Formula; Symmetry; Functional; Result
Pt4PdNi7; P-1; EAM (force field); "unit cell volume 147.5 Å³; number of atoms in the cell 12; volume per atom 12.29 Å³"
NbSn2S3Te2Se; Cm; rVV10; "unit cell volume 503.9 Å³; number of formula units Z 2"
In2GaAs3; P1; PET-OMat-S (machine-learned potential); "unit cell volume 331.8 Å³; number of formula units Z 2"
MgHg2ZnTeS3; Cm; DFT-r2SCAN; "unit cell volume 409.8 Å³; number of formula units Z 2"